Calculated properties

## CrPSSe$_3$ (#12), at 600 kelvin
r2SCAN+rVV10 results
a-axis phonon thermal conductivity κ$_{ph}$: 4.1 W/m-K
lattice thermal conductivity along the b axis: 2.7 W/m-K
lattice thermal conductivity κ$_l$ in the c direction: 0.70 W/m-K

## O$_2$Pr$_2$Se (#164), at 300 kelvin
r²SCAN results
κ$_L$: 13 W/m-K
monoisotopic lattice thermal conductivity: 14 W/m-K
lattice contribution to the thermal conductivity with 100 nm grains: 8.1 W/m-K
thermal diffusivity due to phonons: 7.3 mm²/s
C$_V$/V: 1.81 MJ/(m³ K)
anharmonic phonon line width in % of frequency (heat-capacity-weighted average): 1.3

## type-II clathrate Ge, at 600 kelvin
r²SCAN results
κ$_L$: 12 W/m-K
monoisotopic lattice thermal conductivity: 13 W/m-K
lattice contribution to the thermal conductivity with 100 nm grains: 3.4 W/m-K
thermal diffusivity due to phonons: 7.4 mm²/s
C$_V$/V: 1.56 MJ/(m³ K)
anharmonic phonon line width in % of frequency (heat-capacity-weighted average): 0.93

## Ba$_2$S$_8$Sn$_3$ (#12), at 300 kelvin
r2SCAN+rVV10 results
κ$_L$: 2.3 W/m-K
monoisotopic lattice thermal conductivity: 2.3 W/m-K
lattice contribution to the thermal conductivity with 100 nm grains: 1.5 W/m-K
thermal diffusivity due to phonons: 1.6 mm²/s
C$_V$/V: 1.40 MJ/(m³ K)
anharmonic phonon line width in % of frequency (heat-capacity-weighted average): 3.0

## O$_{12}$TeTl$_6$ (#148), at 300 kelvin
r²SCAN results
κ$_L$: 2.8 W/m-K
monoisotopic lattice thermal conductivity: 2.8 W/m-K
lattice contribution to the thermal conductivity with 100 nm grains: 1.9 W/m-K
thermal diffusivity due to phonons: 1.1 mm²/s
C$_V$/V: 2.49 MJ/(m³ K)
anharmonic phonon line width in % of frequency (heat-capacity-weighted average): 3.5

## Al$_3$CuP$_2$Se$_2$ (#115), at 600 kelvin
r²SCAN results
κ$_L$: 4.1 W/m-K
monoisotopic lattice thermal conductivity: 4.1 W/m-K
lattice contribution to the thermal conductivity with 100 nm grains: 2.7 W/m-K
thermal diffusivity due to phonons: 2.1 mm²/s
C$_V$/V: 1.90 MJ/(m³ K)
anharmonic phonon line width in % of frequency (heat-capacity-weighted average): 2.5

## Na2BaSi2O6 (P21), at 300 K
r²SCAN results
a-axis phonon thermal conductivity κ$_{ph}$: 0.96 W/m-K
lattice thermal conductivity along the b axis: 2.2 W/m-K
lattice thermal conductivity κ$_l$ in the c direction: 1.3 W/m-K

## BaO$_9$TeW$_2$ (#4), at 300 kelvin
r²SCAN results
a-axis phonon thermal conductivity κ$_{ph}$: 1.2 W/m-K
lattice thermal conductivity along the b axis: 1.4 W/m-K
lattice thermal conductivity κ$_l$ in the c direction: 0.99 W/m-K

## Ba$_2$O$_9$P$_2$Te (#2), at 300 kelvin
r²SCAN results
a-axis phonon thermal conductivity κ$_{ph}$: 1.4 W/m-K
lattice thermal conductivity along the b axis: 1.6 W/m-K
lattice thermal conductivity κ$_l$ in the c direction: 1.4 W/m-K

## CeLa$_3$Rb$_4$Se$_8$ (#166), at 300 kelvin
r2SCAN+rVV10 results
κ$_L$: 3.0 W/m-K
monoisotopic lattice thermal conductivity: 3.0 W/m-K
lattice contribution to the thermal conductivity with 100 nm grains: 2.3 W/m-K
thermal diffusivity due to phonons: 2.5 mm²/s
C$_V$/V: 1.21 MJ/(m³ K)
anharmonic phonon line width in % of frequency (heat-capacity-weighted average): 1.3

## Al$_2$Se$_3$ (#9), at 300 kelvin
r²SCAN results
κ$_L$: 5.2 W/m-K
monoisotopic lattice thermal conductivity: 5.3 W/m-K
lattice contribution to the thermal conductivity with 100 nm grains: 2.8 W/m-K
thermal diffusivity due to phonons: 3.5 mm²/s
C$_V$/V: 1.47 MJ/(m³ K)
anharmonic phonon line width in % of frequency (heat-capacity-weighted average): 0.95

## As$_4$Ga$_2$Sr$_3$ (#15), at 300 kelvin
r2SCAN+rVV10 results
κ$_L$: 1.8 W/m-K
monoisotopic lattice thermal conductivity: 1.8 W/m-K
lattice contribution to the thermal conductivity with 100 nm grains: 1.3 W/m-K
thermal diffusivity due to phonons: 1.2 mm²/s
C$_V$/V: 1.49 MJ/(m³ K)
anharmonic phonon line width in % of frequency (heat-capacity-weighted average): 1.7